Q: What does DFT (LDA) give for Sn1 Sr1 Te2 in P4/mmm (remark: doubtful: the cell and its end members may not have kept one structure)?
A: The E_mix (ref. SnTe and SrTe, both Fm-3m) is 43.87 meV per atom.